{"compound": "Al2O3", "space_group": "Cmc21", "method": "r2SCAN+SOC", "valence-band spin splitting [meV]": 14, "valence-band spin-splitting strength αv [eV Å]": 0.10, "CB spin splitting [meV]": 0.00}
{"compound": "Ag3RhCl6 (silver rhodium chloride)", "space_group": "P2_1/c", "method": "r2SCAN+SOC", "valence-band spin splitting [meV]": 0.00, "valence-band spin-splitting strength αv [eV Å]": 0.00, "CB spin splitting [meV]": 0.00, "spin-splitting coefficient α for conduction electrons [eV Å]": 0.00}
{"compound": "KNaTiF6", "space_group": "P312", "method": "r2SCAN+SOC", "valence-band spin splitting [meV]": 5, "CB spin splitting [meV]": 0.00}
{"compound": "BiSbO4", "space_group": "P21/c", "method": "r2SCAN+SOC", "valence-band spin splitting [meV]": 0.00, "valence-band spin-splitting strength αv [eV Å]": 0.00, "CB spin splitting [meV]": 0.00, "spin-splitting coefficient α for conduction electrons [eV Å]": 0.00}
{"compound": "KCa2Nb3O10", "space_group": "P21/m", "method": "r2SCAN+SOC", "valence-band spin splitting [meV]": 0.00, "valence-band spin-splitting strength αv [eV Å]": 0.00, "CB spin splitting [meV]": 0.00, "spin-splitting coefficient α for conduction electrons [eV Å]": 0.00}
{"compound": "PbZrO3 (lead zirconate)", "space_group": "Cm", "method": "r2SCAN+SOC", "valence-band spin splitting [meV]": 11, "valence-band spin-splitting strength αv [eV Å]": 0.36, "CB spin splitting [meV]": 24, "spin-splitting coefficient α for conduction electrons [eV Å]": 0.38}
{"compound": "LuOsH5 (lutetium osmium hydride)", "space_group": "Cmcm", "method": "r2SCAN+SOC", "valence-band spin splitting [meV]": 0.00, "valence-band spin-splitting strength αv [eV Å]": 0.00, "CB spin splitting [meV]": 0.00, "spin-splitting coefficient α for conduction electrons [eV Å]": 0.00}
{"compound": "AcGaAlH (actinium gallium aluminum hydride)", "space_group": "P3m1", "method": "r2SCAN+SOC", "valence-band spin splitting [meV]": 1, "valence-band spin-splitting strength αv [eV Å]": 0.14, "CB spin splitting [meV]": 50}
{"compound": "RbLu(SeO3)2", "space_group": "P6_3mc", "method": "r2SCAN+SOC", "valence-band spin splitting [meV]": 0.00, "CB spin splitting [meV]": 37}
{"compound": "C16H19BrFeO3", "space_group": "P2_1", "method": "r2SCAN+SOC", "valence-band spin splitting [meV]": 6, "CB spin splitting [meV]": 10}
{"compound": "BaIn2Se2S2", "space_group": "Cccm", "method": "r2SCAN+SOC", "valence-band spin splitting [meV]": 0.00, "valence-band spin-splitting strength αv [eV Å]": 0.00, "CB spin splitting [meV]": 0.00, "spin-splitting coefficient α for conduction electrons [eV Å]": 0.00}
{"compound": "Zn4AsNCl2", "space_group": "I-4", "method": "r2SCAN+SOC", "valence-band spin splitting [meV]": 28, "CB spin splitting [meV]": 0.00}